Simulation summary

At the r2SCAN+rVV10 level, tungsten sulfoselenide (WSeS) [#6] shows a lattice thermal conductivity in r2SCAN with dispersion forces at 300 K in the best direction of 81.2 W/(m K).